Computed values

When BH2N (Pmma, orthorhombic) is calculated with r²SCAN+rVV10, the total magnetic moment per atom is 0.0 μB/atom.
We ran PBEsol with spin–orbit coupling on Mg2Rh4GaSn (P4/mmm) and found that its phonon cutoff energy is 42 meV.
When the (100) surface plane of AsCrLaO (P4/nmm, tetragonal) (outermost layer AsCrLaO, subsurface AsCrLaO) is calculated with r²SCAN, the local magnetic moment of the topmost Cr atoms is 3.11 Bohr magnetons.
Experimentally, HfO2 (P21/c) has a cohesive energy of 7.6959 eV per atom (monoclinic, 0 K), a density of 10.3 g/cm³ (monoclinic, powder) and a formation enthalpy of -1144.7 kJ/mol (monoclinic, 298 K). When monoclinic HfO2 (P21/c) is calculated with r²SCAN, the hull distance is 0.0 meV atom⁻¹, the energy of cohesion is 7.82 eV/atom, the density is 10.1 g/cm³ and the SOC-corrected formation energy is -3.797 eV/atom.